Computed values

Calculations on Al1 Ca1 La1 O4 (I4mm, No. 107) with r²SCAN yield a ΔHf of -3.47 eV atom⁻¹. Calculations on Pb2MoO5 (C2/m) with r2SCAN+rVV10 yield an εs of 18.3.